DFT results

formula  symmetry  functional  volume of the unit cell (Z = 1) [Å³]  volume per atom [Å³]
Mo6O  P-31m  DFT (PBEsol)  98.98  14.14